DFT results

r²SCAN gives GdLi2IO6 (R-3, #148) an absolute value of the nuclear quadrupole coupling constant of gadolinium of 576 MHz, a Gd NQR frequency ν_NQR (highest line) of 288 MHz, a main component Vzz of the EFG tensor at I of -0.54 ×10²¹ V/m², an iodine electric field gradient (EFG) asymmetry parameter of 0.00, an absolute value of the nuclear quadrupole coupling constant of iodine of 9.02 MHz and an I NQR frequency ν_NQR (highest line) of 2.71 MHz.